{"compound": "La3CuSnS7", "space_group": "P63", "method": "DFT (r2SCAN)", "hydrostatic piezoelectric charge coefficient [pC/N]": 16.0, "lowest eigenvalue of the piezoelectric strain tensor d_3jk (field along polar axis 3) [pC/N]": -25.0, "maximum shear piezoelectric coefficient [pC/N]": 70.9, "max. thickness-shear k² [%]": 22.8}
{"compound": "Ce5Sm2O13", "space_group": "R3m", "method": "DFT (r2SCAN)", "hydrostatic piezoelectric charge coefficient [pC/N]": 1.2, "lowest eigenvalue of the piezoelectric strain tensor d_3jk (field along polar axis 3) [pC/N]": -1.3, "maximum shear piezoelectric coefficient [pC/N]": 7.8, "max. thickness-shear k² [%]": 1.4}
{"compound": "RbNbOCl4", "space_group": "C2", "method": "r2SCAN+rVV10", "hydrostatic piezoelectric charge coefficient [pC/N]": 8.4, "lowest eigenvalue of the piezoelectric strain tensor d_3jk (field along polar axis 3) [pC/N]": -8.4, "maximum shear piezoelectric coefficient [pC/N]": 24.2, "max. thickness-shear k² [%]": 10.1}
{"compound": "K4Ta4Si3O18", "space_group": "P-43m", "method": "DFT (r2SCAN)", "hydrostatic piezoelectric charge coefficient [pC/N]": 0.0, "maximum shear piezoelectric coefficient [pC/N]": 9.8, "max. thickness-shear k² [%]": 5.4}
{"compound": "beta-GaO(OH)", "space_group": "Pmn21", "method": "DFT (r2SCAN)", "hydrostatic piezoelectric charge coefficient [pC/N]": 8.4, "lowest eigenvalue of the piezoelectric strain tensor d_3jk (field along polar axis 3) [pC/N]": -3.6, "maximum shear piezoelectric coefficient [pC/N]": 9.7, "max. thickness-shear k² [%]": 7.4}
{"compound": "wurtzite zinc(II) selenide", "space_group": "P63mc", "method": "DFT (r2SCAN)", "hydrostatic piezoelectric charge coefficient [pC/N]": 0.6, "lowest eigenvalue of the piezoelectric strain tensor d_3jk (field along polar axis 3) [pC/N]": -0.4, "maximum shear piezoelectric coefficient [pC/N]": 1.6, "max. thickness-shear k² [%]": 0.1}
{"compound": "sodium triniobate", "space_group": "Cm", "method": "DFT (r2SCAN)", "hydrostatic piezoelectric charge coefficient [pC/N]": 21.3, "maximum shear piezoelectric coefficient [pC/N]": 50.5, "max. thickness-shear k² [%]": 40.2}
{"compound": "Li2CaTiO4", "space_group": "I-42m", "method": "DFT (r2SCAN)", "hydrostatic piezoelectric charge coefficient [pC/N]": 0.0, "maximum shear piezoelectric coefficient [pC/N]": 120.0, "max. thickness-shear k² [%]": 36.8}